Calculated properties

TM run on BaTeO₄ [P2₁/c], hydrogen incorporated on the oxygen sublattice (HO) (site 3 of 4), 1 out of 32 (remark: doubtful) finished: computed widest gap near the Fermi level = 1.308 eV
HSE06 run on Al₂PBi [I-42d] finished: computed widest gap near the Fermi level = 1.453 eV, computed gap between filled and empty levels = 1.453 eV
r2SCAN50 run on NaAgTl₂F₆ [R3], silicon incorporated on the thallium sublattice (SiTl) (6-fold site), 1 out of 6 (remark: doubtful) finished: computed widest gap near the Fermi level = 3.805 eV
HSE06 run on double perovskite Ca₂AlTaO₆, fluorine incorporated on the oxygen sublattice (FO) (site 1 of 3), 1 out of 24 finished: computed widest gap near the Fermi level = 4.413 eV, computed gap between filled and empty levels = 1.413 eV, net spin moment of the cell = 1 μB, largest spin moment on one atom = 0.430 μB